DFT results

| Crystal | Space group | Method | Result |
|---|---|---|---|
| orthorhombic Ag2CsPS4 | I222 | r2SCAN+rVV10 | zz component of the P electric-field-gradient tensor in its principal axis system -0.44 ×10²¹ V/m²; P quadrupolar asymmetry parameter η_Q 0.32; zz component of the S electric-field-gradient tensor in its principal axis system 18.2 ×10²¹ V/m²; S quadrupolar asymmetry parameter η_Q 0.58; size of the S NMR quadrupolar coupling C_Q 30.6 MHz; highest zero-field quadrupole resonance frequency of the S nuclei 16.2 MHz |
| cubic ReK3H6 | Fm-3m | DFT-r2SCAN | zz component of the H electric-field-gradient tensor in its principal axis system 1.12 ×10²¹ V/m²; H quadrupolar asymmetry parameter η_Q 0.23; size of the H NMR quadrupolar coupling C_Q 0.077 MHz; highest zero-field quadrupole resonance frequency of the H nuclei 0.062 MHz |
| FeNbS5 | P21/m | r2SCAN+rVV10 | zz component of the Fe electric-field-gradient tensor in its principal axis system -1.89 ×10²¹ V/m²; Fe quadrupolar asymmetry parameter η_Q 0.87; zz component of the Nb electric-field-gradient tensor in its principal axis system 3.14 ×10²¹ V/m²; Nb quadrupolar asymmetry parameter η_Q 0.59; size of the Nb NMR quadrupolar coupling C_Q 24.3 MHz; highest zero-field quadrupole resonance frequency of the Nb nuclei 3.93 MHz |
| tetragonal FeThAsN | P4/nmm | DFT-r2SCAN | zz component of the Th electric-field-gradient tensor in its principal axis system 25.5 ×10²¹ V/m²; Th quadrupolar asymmetry parameter η_Q 0.15; size of the Th NMR quadrupolar coupling C_Q 1916 MHz; highest zero-field quadrupole resonance frequency of the Th nuclei 572 MHz; zz component of the Fe electric-field-gradient tensor in its principal axis system 2.06 ×10²¹ V/m²; Fe quadrupolar asymmetry parameter η_Q 0.45 |
| trigonal Zn2FrF6 | P-31m | DFT-r2SCAN | zz component of the Fr electric-field-gradient tensor in its principal axis system -27.0 ×10²¹ V/m²; Fr quadrupolar asymmetry parameter η_Q 0.00; zz component of the Zn electric-field-gradient tensor in its principal axis system 0.88 ×10²¹ V/m²; Zn quadrupolar asymmetry parameter η_Q 0.00; size of the Zn NMR quadrupolar coupling C_Q 2.61 MHz; highest zero-field quadrupole resonance frequency of the Zn nuclei 0.783 MHz |
| orthorhombic Ga2AuCa | Cmcm | DFT-r2SCAN | zz component of the Ca electric-field-gradient tensor in its principal axis system 1.75 ×10²¹ V/m²; Ca quadrupolar asymmetry parameter η_Q 0.53; size of the Ca NMR quadrupolar coupling C_Q 1.73 MHz; highest zero-field quadrupole resonance frequency of the Ca nuclei 0.360 MHz; zz component of the Ga electric-field-gradient tensor in its principal axis system -2.91 ×10²¹ V/m²; Ga quadrupolar asymmetry parameter η_Q 0.83 |
| tetragonal SmOI | P4/nmm | r2SCAN+rVV10 | zz component of the O electric-field-gradient tensor in its principal axis system 0.59 ×10²¹ V/m²; O quadrupolar asymmetry parameter η_Q 0.00; size of the O NMR quadrupolar coupling C_Q 0.367 MHz; highest zero-field quadrupole resonance frequency of the O nuclei 0.110 MHz; zz component of the I electric-field-gradient tensor in its principal axis system -5.48 ×10²¹ V/m²; I quadrupolar asymmetry parameter η_Q 0.00 |
| tetragonal IrRuLaSi2 | I-4m2 | DFT-r2SCAN | zz component of the La electric-field-gradient tensor in its principal axis system -12.4 ×10²¹ V/m²; La quadrupolar asymmetry parameter η_Q 0.00; size of the La NMR quadrupolar coupling C_Q 62.0 MHz; highest zero-field quadrupole resonance frequency of the La nuclei 13.3 MHz; Ru quadrupolar asymmetry parameter η_Q 0.00 |
| Mn3Co20B6 | Fm-3m | DFT-r2SCAN | zz component of the B electric-field-gradient tensor in its principal axis system 0.29 ×10²¹ V/m²; B quadrupolar asymmetry parameter η_Q 0.00; size of the B NMR quadrupolar coupling C_Q 0.281 MHz; highest zero-field quadrupole resonance frequency of the B nuclei 0.140 MHz |
| monoclinic OsYGeSi | P2_1/m | DFT-r2SCAN | zz component of the Y electric-field-gradient tensor in its principal axis system -2.99 ×10²¹ V/m²; Y quadrupolar asymmetry parameter η_Q 0.76; zz component of the Ge electric-field-gradient tensor in its principal axis system -13.3 ×10²¹ V/m²; Ge quadrupolar asymmetry parameter η_Q 0.24; size of the Ge NMR quadrupolar coupling C_Q 63.1 MHz; highest zero-field quadrupole resonance frequency of the Ge nuclei 10.5 MHz |
| trigonal ZrGaTlBr6 | P-31c | r2SCAN+rVV10 | zz component of the Tl electric-field-gradient tensor in its principal axis system 2.13 ×10²¹ V/m²; Tl quadrupolar asymmetry parameter η_Q 0.00; zz component of the Ga electric-field-gradient tensor in its principal axis system 0.72 ×10²¹ V/m²; Ga quadrupolar asymmetry parameter η_Q 0.00; size of the Ga NMR quadrupolar coupling C_Q 2.96 MHz; highest zero-field quadrupole resonance frequency of the Ga nuclei 1.48 MHz |
| cubic SnYBa2O6 | Fm-3m | DFT-r2SCAN | zz component of the Ba electric-field-gradient tensor in its principal axis system 0.00 ×10²¹ V/m²; zz component of the Y electric-field-gradient tensor in its principal axis system 0.00 ×10²¹ V/m²; zz component of the Sn electric-field-gradient tensor in its principal axis system 0.00 ×10²¹ V/m²; zz component of the O electric-field-gradient tensor in its principal axis system 1.25 ×10²¹ V/m²; O quadrupolar asymmetry parameter η_Q 0.00; size of the O NMR quadrupolar coupling C_Q 0.772 MHz |
| monoclinic Zr2HfMgN4 | P2/m | DFT-r2SCAN | zz component of the Mg electric-field-gradient tensor in its principal axis system -0.11 ×10²¹ V/m²; Mg quadrupolar asymmetry parameter η_Q 0.43; size of the Mg NMR quadrupolar coupling C_Q 0.529 MHz; highest zero-field quadrupole resonance frequency of the Mg nuclei 0.153 MHz; zz component of the Hf electric-field-gradient tensor in its principal axis system 2.16 ×10²¹ V/m²; Hf quadrupolar asymmetry parameter η_Q 0.54 |
| tetragonal NiAc2O4 | I4/mmm | r2SCAN+U | zz component of the Ni electric-field-gradient tensor in its principal axis system 10.6 ×10²¹ V/m²; Ni quadrupolar asymmetry parameter η_Q 0.00; size of the Ni NMR quadrupolar coupling C_Q 41.4 MHz; highest zero-field quadrupole resonance frequency of the Ni nuclei 20.7 MHz; zz component of the Ac electric-field-gradient tensor in its principal axis system -25.1 ×10²¹ V/m²; Ac quadrupolar asymmetry parameter η_Q 0.00 |
| hexagonal CuPdBa2Sb2 | P-6m2 | r2SCAN+rVV10 | zz component of the Ba electric-field-gradient tensor in its principal axis system -4.75 ×10²¹ V/m²; Ba quadrupolar asymmetry parameter η_Q 0.00; size of the Ba NMR quadrupolar coupling C_Q 27.1 MHz; highest zero-field quadrupole resonance frequency of the Ba nuclei 13.5 MHz; zz component of the Pd electric-field-gradient tensor in its principal axis system 6.61 ×10²¹ V/m²; Pd quadrupolar asymmetry parameter η_Q 0.00 |
| trigonal Ag8Cu | P-31m | DFT-r2SCAN | zz component of the Cu electric-field-gradient tensor in its principal axis system -0.11 ×10²¹ V/m²; Cu quadrupolar asymmetry parameter η_Q 0.00; size of the Cu NMR quadrupolar coupling C_Q 0.578 MHz; highest zero-field quadrupole resonance frequency of the Cu nuclei 0.289 MHz |
| SrMg4AgZn2 | R-3m | DFT-r2SCAN | zz component of the Zn electric-field-gradient tensor in its principal axis system 1.02 ×10²¹ V/m²; Zn quadrupolar asymmetry parameter η_Q 0.00; size of the Zn NMR quadrupolar coupling C_Q 3.01 MHz; highest zero-field quadrupole resonance frequency of the Zn nuclei 0.902 MHz |
| orthorhombic Ga9Ru2La3 | Immm | DFT-r2SCAN | zz component of the Ru electric-field-gradient tensor in its principal axis system -2.15 ×10²¹ V/m²; Ru quadrupolar asymmetry parameter η_Q 0.09; size of the Ru NMR quadrupolar coupling C_Q 23.9 MHz; highest zero-field quadrupole resonance frequency of the Ru nuclei 7.16 MHz |
| hexagonal VBeLa3S7 | P6_3 | DFT-r2SCAN | zz component of the La electric-field-gradient tensor in its principal axis system 11.9 ×10²¹ V/m²; La quadrupolar asymmetry parameter η_Q 0.39; size of the La NMR quadrupolar coupling C_Q 59.2 MHz; highest zero-field quadrupole resonance frequency of the La nuclei 12.5 MHz; zz component of the Be electric-field-gradient tensor in its principal axis system 0.036 ×10²¹ V/m²; Be quadrupolar asymmetry parameter η_Q 0.18 |
| tetragonal La4GeTe3 | I4/mmm | r2SCAN+rVV10 | zz component of the Ge electric-field-gradient tensor in its principal axis system -4.31 ×10²¹ V/m²; Ge quadrupolar asymmetry parameter η_Q 0.00; size of the Ge NMR quadrupolar coupling C_Q 20.4 MHz; highest zero-field quadrupole resonance frequency of the Ge nuclei 3.41 MHz |
| monoclinic C5H4BrCl2CuN | C2/c | r2SCAN+rVV10 | zz component of the N electric-field-gradient tensor in its principal axis system -5.19 ×10²¹ V/m²; N quadrupolar asymmetry parameter η_Q 0.19; size of the N NMR quadrupolar coupling C_Q 2.57 MHz; highest zero-field quadrupole resonance frequency of the N nuclei 2.05 MHz; zz component of the Cu electric-field-gradient tensor in its principal axis system -13.5 ×10²¹ V/m²; Cu quadrupolar asymmetry parameter η_Q 0.05 |
| orthorhombic Sb2Te3 | Fdd2 | r2SCAN+rVV10 | zz component of the Sb electric-field-gradient tensor in its principal axis system -8.18 ×10²¹ V/m²; size of the Sb NMR quadrupolar coupling C_Q 107 MHz; highest zero-field quadrupole resonance frequency of the Sb nuclei 32.2 MHz |
| monoclinic W3TiRb2O12 | C2 | DFT-r2SCAN | zz component of the Rb electric-field-gradient tensor in its principal axis system -1.52 ×10²¹ V/m²; Rb quadrupolar asymmetry parameter η_Q 0.78; size of the Rb NMR quadrupolar coupling C_Q 4.92 MHz; highest zero-field quadrupole resonance frequency of the Rb nuclei 2.70 MHz; zz component of the Ti electric-field-gradient tensor in its principal axis system -1.03 ×10²¹ V/m²; Ti quadrupolar asymmetry parameter η_Q 0.50 |
| Zr2V4Zn3C3 | C2/c | DFT-r2SCAN | zz component of the Zr electric-field-gradient tensor in its principal axis system 4.72 ×10²¹ V/m²; Zr quadrupolar asymmetry parameter η_Q 0.42; size of the Zr NMR quadrupolar coupling C_Q 20.1 MHz; highest zero-field quadrupole resonance frequency of the Zr nuclei 5.83 MHz |